First-principles data

Formula; Symmetry; Method; Unit cell volume (Z = 4) [Å³]; Volume per atom [Å³]
ZrTi2S; Pnma; r2SCAN; 262.2; 16.39